| Crystal | Space group | Theory | Remark | Result |
|---|---|---|---|---|
| Tl2NiGeO6 | No. 14 | r2SCAN+U | - | site magnetic moment (max.) 1.70 μB; spontaneous magnetization 0.00 T; magnetic energy difference ΔE = E_other − EFM (lowest-energy other order) -3 meV per magnetic atom |
| Sr3NiO4 | I-43m | r2SCAN+U | the magnetic order is undecided | site magnetic moment (max.) 1.69 μB; spontaneous magnetization 0.19 T; magnetic energy difference ΔE = E_other − EFM (lowest-energy other order) 0.0 meV per magnetic atom |
| CuZn2MnInO5 | No. 160 | r2SCAN+U | - | site magnetic moment (max.) 3.96 μB; spontaneous magnetization 0.00 T; magnetic energy difference ΔE = E_other − EFM (lowest-energy other order) -117 meV per magnetic atom |
| lanthanum chromium boride (La2Cr2B3) | No. 51 | r²SCAN | - | site magnetic moment (max.) 2.69 μB; spontaneous magnetization 0.00 T; absolute DOS spin polarization at EF 0.00 %; magnetic energy difference ΔE = E_other − EFM (lowest-energy other order) -20 meV per magnetic atom |
| Cr5Al2C3 | R-3m | r²SCAN | - | site magnetic moment (max.) 1.64 μB; spontaneous magnetization 0.00 T; absolute DOS spin polarization at EF 0.00 %; magnetic energy difference ΔE = E_other − EFM (lowest-energy other order) -63 meV per magnetic atom |
| strontium gold tin fluoride (SrAuSnF7) | No. 1 | r²SCAN | - | site magnetic moment (max.) 0.08 μB; spontaneous magnetization 0.00 T; absolute DOS spin polarization at EF 30 % |
| Mg4CrZn5Sn6As16 | P-4 | r2SCAN+rVV10 | - | site magnetic moment (max.) 2.48 μB; spontaneous magnetization 0.00 T; absolute DOS spin polarization at EF 0.00 %; magnetic energy difference ΔE = E_other − EFM (lowest-energy other order) -7 meV per magnetic atom |
| lanthanum manganese phosphide (LaMn2P2) | No. 139 | r²SCAN | - | site magnetic moment (max.) 3.48 μB; spontaneous magnetization 0.00 T; absolute DOS spin polarization at EF 0.00 %; magnetic energy difference ΔE = E_other − EFM (lowest-energy other order) -202 meV per magnetic atom |
| lithium iron nitride (LiFe4N4) | No. 215 | r²SCAN | - | site magnetic moment (max.) 3.32 μB; spontaneous magnetization 0.00 T; absolute DOS spin polarization at EF 0.00 %; magnetic energy difference ΔE = E_other − EFM (lowest-energy other order) -408 meV per magnetic atom |
| lithium scandium carbide (LiSc15C8) | No. 156 | r²SCAN | the magnetic order is undecided | site magnetic moment (max.) 0.11 μB; spontaneous magnetization 0.01 T; absolute DOS spin polarization at EF 18 % |
| V-Mn-Ga compound V2Mn3Ga | No. 164 | r²SCAN | - | site magnetic moment (max.) 3.07 μB; spontaneous magnetization 0.62 T; absolute DOS spin polarization at EF 0.00 % |
| Cr2SnBi | P-6m2 | r2SCAN+rVV10 | - | site magnetic moment (max.) 3.40 μB; spontaneous magnetization 0.00 T; absolute DOS spin polarization at EF 0.00 %; magnetic energy difference ΔE = E_other − EFM (lowest-energy other order) -259.2 meV per magnetic atom |
| copper aluminum oxide (Cu2Al2O5) | No. 12 | r²SCAN | - | site magnetic moment (max.) 0.64 μB; spontaneous magnetization 0.00 T; magnetic energy difference ΔE = E_other − EFM (lowest-energy other order) -18 meV per magnetic atom |
| ordered Ba0.5Sr0.5TcO3 | No. 123 | HSE | - | site magnetic moment (max.) 1.57 μB; spontaneous magnetization 0.00 T; magnetic energy difference ΔE = E_other − EFM (lowest-energy other order) -361 meV per magnetic atom |
| cobalt iron fluoride (CoFeF6) | No. 175 | r2SCAN+U | the magnetic order is undecided | site magnetic moment (max.) 4.08 μB; spontaneous magnetization 0.03 T; magnetic energy difference ΔE = E_other − EFM (lowest-energy other order) -136 meV per magnetic atom |
| 2H-vanadium(IV) telluride | No. 194 | r2SCAN+rVV10 | - | site magnetic moment (max.) 1.22 μB; spontaneous magnetization 0.00 T; magnetic energy difference ΔE = E_other − EFM (lowest-energy other order) -4 meV per magnetic atom |
| Cr2Co4P3 | Pnma | r²SCAN | - | site magnetic moment (max.) 2.74 μB; spontaneous magnetization 0.00 T; absolute DOS spin polarization at EF 0.00 %; magnetic energy difference ΔE = E_other − EFM (lowest-energy other order) -22 meV per magnetic atom |